## cubic Rb₂Se(111) covered by face-centered cubic Pd(111)
r2SCAN+rVV10 results
remark: this method failed a lab check: work of separation
W_sep: 0.950 J/m^2

## ZrRuI6 (P31m), at 300 K
r2SCAN+rVV10 results
cubic force at classical thermal amplitudes (% of harmonic): 20
four-phonon scattering as a percentage of all scattering of heat-carrying phonons: 19
percentage of κ_lat carried by phonon coherences: 3

## Nb₃CaO₈ (#8)
PBEsol+U results
remark: signs depend on the cell's orientation
e31 component of the piezoelectric stress tensor: -0.28 C/m²
e32 component of the piezoelectric stress tensor: -0.28 C/m²
e33 component of the piezoelectric stress tensor: -0.59 C/m²
e35 component of the piezoelectric stress tensor: 0.00 C/m²

## PdRhNiTi (#47)
r2SCAN with spin–orbit coupling results
μ_orb of Ti (spins ∥ a): -0.004 μ_B
μ_orb of Ni (spins ∥ a): 0.033 μ_B

## AgHfSc₄ (#123)
HSE results
electronic density of states near the Fermi level (within about 0.2 eV): 0.864 states/eV per atom

## CuBSeS (Cc), Tb on Cu's site
HSE results
remark: further charges may be stable; 4f levels left out
transition level (+2/0) above Ev: 1.42 eV
transition level (+2/0) below Ec: 0.95 eV

## SnS (#36)
r2SCAN+rVV10 results
electron effective mass along the b axis: 0.12 m_e
electron effective mass along [001]: 0.64 m_e
electron effective mass along [100]: 0.90 m_e
expt.: SnS (Pnma): electron mass 0.45 m_e (density-of-states, approximate)

## Al₆Rh₂CoRu₃ (#65)
r²SCAN results
electronic density of states near the Fermi level (within about 0.4 eV): 0.441 states/eV per atom

## V₆O₅F₁₉ (#1)
r2SCAN+U+rVV10 shifted to the HSE06 gap results
n∞: 1.84
clamped-ion dielectric permittivity ε(∞): 3.40
real part of the complex refractive index at 589 nm: 1.89
double refraction at long wavelengths: 0.084
optical anisotropy Δn (589 nm): 0.093
Abbe number: 27

## BeSrF₄ (#14)
r²SCAN results
remark: without LO-TO splitting
highest Γ-point phonon frequency: 941 1/cm

## Al₃ZnY₄ (#123)
r²SCAN results
optical absorption per unit volume of a small spherical particle in water between 400 and 700 nm: 13 μm²/μm³
optical absorption per unit volume of a small spherical particle in water between 700 and 1350 nm: 2.9 μm²/μm³

## Ca₃Si₂As₄ (#15), at T = 600 K
r²SCAN results
a-axis lattice thermal conductivity of a single 100 nm grain: 1.9 W/m·K
phonon thermal conductivity in the b direction inside one 100 nm grain: 1.5 W/m·K
phonon thermal conductivity in the c direction inside one 100 nm grain: 1.7 W/m·K

## SnGa₃Co₄ (011̄5) (#166)
r²SCAN results
electron work function: 4.6 eV

## ScRh3Ga2 (Cmmm), (151) surface
r²SCAN results
electron work function: 4.4 eV

## YSi₅ (#71)
r²SCAN results
enthalpy of formation: -0.1 eV per atom

## MoW₅V₄ (#12)
r²SCAN results
V 3d PDOS at EF (states/eV/V atom): 0.80
W 5d PDOS at EF (states/eV/W atom): 0.32
Mo 4d PDOS at EF (states/eV/Mo atom): 0.35

## Pt₂Mg₅Sr (#71)
r²SCAN results
interband part of Im ε(ω) at a photon energy of 0.5 eV: 79
interband part of Im ε(ω) at a photon energy of 0.75 eV: 46
interband part of Im ε(ω) at a photon energy of 1 eV: 29
interband part of Im ε(ω) at a photon energy of 1.25 eV: 22
interband part of Im ε(ω) at a photon energy of 1.5 eV: 16
interband part of Im ε(ω) at a photon energy of 2 eV: 10

## CaNi3B2 (P6/mmm)
r²SCAN results
real part of the dielectric function at 633 nm: -6.8
optical dielectric constant (imaginary part, 633 nm): 18

## AlSc₂C MAX phase (0001)
GGA-PBEsol results
surface energy per unit area: 1.3 J/m^2

## ZrCuBiS₄ (#74), electrons in the conduction band
HSE06 with spin–orbit coupling results
peak relaxation-time-normalized power factor at 300 K with S at least 100 μV K⁻¹ in absolute value: 3.3 ×10¹⁰ W/(m K² s)

## Ru₂InBa₃O₉ (#164)
r²SCAN results
enthalpy of formation: -2.1 eV per atom

## SnRuSc₂ (#123)
r²SCAN results
density of states at the Fermi energy including spin-orbit interaction: 0.28 per eV per atom

## Ba2SnNbO6 (Fm-3m)
MACE-MPA-0 (machine-learned potential) results
softest optical mode frequency at q = 0 (negative if unstable): 46.83 1/cm

## CsCl-type KH, biaxially strained by +2.4% in the (001) plane
r2SCAN+D4 results
softest optical mode frequency at q = 0 (negative if unstable): 399.9 1/cm
relative permittivity εr (electronic contribution, averaged over directions): 2.870
direction-averaged n(0): 1.694
extraordinary minus ordinary refractive index: -0.007
expt.: unstrained KH (Fm-3m): refractive index 1.453 (at 589 nm, 298 K)